InGeSb [Cm, no. 8]; PET-MAD-S 1.6 (machine-learned potential); bulk modulus K: 49 GPa
thallium uranium chloride (Tl2UCl6) [C2/m, no. 12]; r2SCAN+U; energy above the convex hull: 10 meV atom⁻¹; mass density: 5.02 g/cm³
Ti4SnC2P [P-6m2], Sc substituting for Ti (site 2 of 2), 1 in 16; GGA-PBEsol; density of states within about 0.4 eV of the Fermi energy: 0.414 states/eV per atom
CsKPuF6 [P-31c]; r²SCAN; m_e* (DOS): 25 m0; effective density of states in the conduction band at 300 K: 3e+21 cm⁻³; energy separation to the next conduction band of the same spin: 0.00 eV; energy distance to the bottom of the conduction band of opposite spin: 0.96 eV; density-of-states mass m_d* for holes: 24 m0; effective DOS N_v (T = 300 K): 2.9e+21 cm⁻³
Y4CTe2Se [P2/m, no. 10]; r²SCAN; colour parameter L*: 61; a* coordinate in CIELAB color space: 1; b*: 4; CIELAB chroma C*: 5
IrSb3S6 [P21/m, no. 11], at 300 K; r2SCAN+rVV10; frequency below which phonons contribute 50% of κ_L: 53 cm^-1; frequency below which phonons contribute 90% of κ_L: 109 cm^-1
calcium cobalt germanide (CaCoGe) [P4/nmm, no. 129]; r²SCAN; mass density: 4.98 g/cm³; E_hull (compound itself excluded from the hull): 73 meV atom⁻¹; cohesive energy: 3.99 eV/atom; N(E_F): 0.42 per eV per atom
Cr2Te2S(011) slab [Pbcn, no. 60]; r2SCAN+rVV10; work function φ: 5.31 eV